Computed values

Q: What does DFT (PBEsol) give for K2AgOI (#123)?
A: The conduction-band effective mass is 0.32 m₀.

Q: What does HSE06 with spin–orbit coupling give for holes in the valence band of PbZr3O7 (#11)?
A: The (S²σ/τ)_max at T = 300 K is 9.4 ×10¹⁰ W/(m K² s), the (S²σ/τ)_max at T = 600 K is 14 ×10¹⁰ W/(m K² s) and the (S²σ/τ)_max at T = 900 K is 16 ×10¹⁰ W/(m K² s).

Task: estimate the DFT (r2SCAN) result for a random alloy of ScRuMn (P63/mmc).
Answer: alloy mixing energy E_mix -72.5 meV atom⁻¹, enthalpic interaction parameter -0.435 eV per shared site, ρ_calc 6.85 g/cm³ and (V − V_Vegard)/V_Vegard -1.2 %

Q: What does DFT (r2SCAN) give for calcium pyroarsenate (#5)?
A: The magnetization M is 0.0 μ_B/atom.

Task: estimate the HSE12 result for HfMoNiSi2 (#119) (constrained to the HfCoNiSi2 lattice).
Answer: minimum optical phonon frequency ω_min at the Γ point (imaginary modes negative) 128.4 cm⁻¹

Q: What does DFT (r2SCAN) give for ordered In0.25Ga0.75As (#38)?
A: The ΔH_f is -0.4 eV/atom.

Task: estimate the r2SCAN with HSE06 band edges result for H_i in parawollastonite (calcium metasilicate) (in the growth regime where the defect forms most readily).
Answer: formation energy with the Fermi level at midgap 1.04 eV

Task: estimate the DFT (r2SCAN) result for Ti5FeZn4 (#123) (constrained to the Zr5FeZn4 lattice) (remark: doubtful).
Answer: density of electronic states g(E) within roughly 0.2 eV on either side of the Fermi level 0.747 states/eV per atom, spin polarisation near the Fermi level -7.07 %, maximum local spin moment 2.544 Bohr magnetons and μ_orb of the most magnetic element 0.057 Bohr magnetons

Q: What does DFT (r2SCAN) give for La5Au (#123)?
A: The single-crystal elastic constant C11 is 63.0 GPa, the single-crystal elastic constant C12 is 13.7 GPa, the single-crystal elastic constant C13 is 24.5 GPa, the single-crystal elastic constant C33 is 48.7 GPa, the single-crystal elastic constant C44 is 26.0 GPa and the single-crystal elastic constant C66 is 7.7 GPa.

Task: estimate the DFT (r2SCAN) result for Sb6O7(SO4)2 (#37).
Answer: V_zz at the S nucleus -2.72 ×10²¹ V/m², (V_xx − V_yy)/V_zz at the S site 0.91, magnitude of C_Q(S) 4.57 MHz and highest S NQR frequency 2.58 MHz

Q: What does r2SCAN+U give for LiFeSe4O10 (Pnc2) (at 300 K)?
A: The frequency at 50% cumulative lattice thermal conductivity is 47 cm⁻¹ and the frequency at 90% cumulative lattice thermal conductivity is 123 cm⁻¹.

Task: estimate the hybrid DFT (HSE06) result for the Zn_Sn–Zn_Sn complex in tetragonal rutile tin dioxide (remark: Zn_Sn–Zn_Sn(-4) may not be converged).
Answer: net spin moment at charge -4 0 Bohr magnetons

Task: estimate the r2SCAN+rVV10 result for RaEuCl4 (P4/mmm).
Answer: calculated energy gap 1.2 eV

Q: What does r2SCAN shifted to the HSE06 gap with spin–orbit coupling give for BiSnS2Cl (#12)?
A: The index of refraction at 27° to the a-axis for a wavelength of 589 nm is 3.01, the b-axis refractive index at 589 nm is 3.13 and the 589 nm refractive index for polarization 24° off the c-axis is 3.62.

Q: What does DFT (r2SCAN) give for Ba2RhPtZn6 (Fm-3m)?
A: The average Bader volume of Ba is 28.0 Å^3, the average Bader volume of Rh is 23.3 Å^3, the average Bader volume of Pt is 27.3 Å^3 and the average Bader volume of Zn is 20.8 Å^3.

Task: estimate the DFT (r2SCAN) result for Ce5Ru19P12 (P-62m).
Answer: average QTAIM charge of Ce 1.54 e, average QTAIM charge of Ru -0.15 e and average QTAIM charge of P -0.41 e

Q: What does r2SCAN+U give for SrNi2V2O8 (R-3)?
A: The calculated energy gap is 3.1 eV.

Q: What does DFT (r2SCAN) give for Nb2Mn21C6 (#225)?
A: The m(Nb) is -0.41 Bohr magnetons.

Task: estimate the r2SCAN+rVV10 result for C5H7Br2ClN2O (#14).
Answer: conduction-band effective mass 5.30 m₀

Task: estimate the r2SCAN+U result for CaLaFeTiO6 (#7).
Answer: √⟨u_a²⟩ of Ca at 298 K 0.083 Å, rms displacement of Ca along the b axis at 298 K 0.085 Å, root-mean-square displacement of calcium along the c axis at 298 K 0.087 Å, √⟨u_a²⟩ of La at 298 K 0.074 Å, rms displacement of La along the b axis at 298 K 0.076 Å and root-mean-square displacement of lanthanum along the c axis at 298 K 0.073 Å

Q: What does r2SCAN+rVV10 give for BiTeH (#2)?
A: The minimum optical phonon frequency ω_min at the Γ point (imaginary modes negative) is -38.30 cm⁻¹.

Task: estimate the hybrid DFT (HSE06) result for the Ba_Hf–S_O complex in monoclinic hafnium oxide (remark: shallow levels aren't counted).
Answer: lowest charge at which the defect is stable -2 e

Task: estimate the hybrid DFT (HSE06) result for Cu on Hg's site in CuHgSeBr (Pmma) (site 2f at 0.25 0.5 0.72).
Answer: trap level E_t − E_v (0/1-) 0.45 eV and trap depth E_c − E_t (0/1-) 1.36 eV

Q: What does PET-OMat-S (machine-learned potential) give for Mg3ZnIn2 (P4/mmm) (remark: doubtful: it relaxed to a cell whose proportions differ from the given one's by over 8%)?
A: The shear modulus (VRH average) is 9.04 GPa, the Young's modulus E in the Hill approximation is 25.26 GPa, the elastic stiffness constant C11 is 52.05 GPa, the elastic stiffness constant C12 is 29.85 GPa, the elastic stiffness constant C13 is 40.14 GPa and the elastic stiffness constant C33 is 47.08 GPa.